Ba2CePtO6 (Fm-3m) | r2SCAN+U | total spin moment: 0.00 μB/formula unit
AgHf2BO6 (P21/c) | r2SCAN | magnetic moment: 0.00 μB/formula unit
Cs3OBr (P63/mmc) | r2SCAN+rVV10 | magnetic moment: 0.00 μB per formula unit
Bi2O2(SeO3) (Aem2) | r2SCAN | total magnetic moment per formula unit: 0.00 Bohr magnetons
PrPd3O4 (Pm-3n) | r2SCAN (remark: 4f moments left out) | magnetic moment: 0.00 μB/formula unit
Fe2InB2 (Cmmm) | rVV10 | magnetic moment per formula unit: 0.00 μB
Sc2VZnN (P4/mmm) | HSE06 (remark: another spin order may be lower) | total magnetic moment: 2.03 μB/formula unit
BaMgGe (P4/nmm) | r2SCAN | net magnetic moment: 0.00 μB/formula unit
LaCoN3 (P4bm) | r2SCAN (remark: the magnetic order is undecided) | magnetic moment: 0.00 μB/formula unit
CuBe2 (Fd-3m) | r2SCAN | magnetic moment: 0.00 μB per formula unit
HgZn3O4 (C2) | r2SCAN+rVV10 | magnetic moment: 0.00 μB per formula unit
LiLa2I3 (I4/mmm) | r2SCAN+rVV10 | net moment: 0.00 μB/formula unit
Sr2CoO3Cl (P4/nmm) | r2SCAN | total magnetization: 0.00 μB per formula unit
RaBa3Ta2O9 (P3) | PBEsol | net moment per formula unit: 0.00 μB
La4NiMn3O12 (P-1) | r2SCAN+rVV10 | total magnetic moment per formula unit: 13.0 μB
Pb2BiVO6 (P4/mmm) | r2SCAN (remark: not the ground state) | magnetic moment: 1.04 μB per formula unit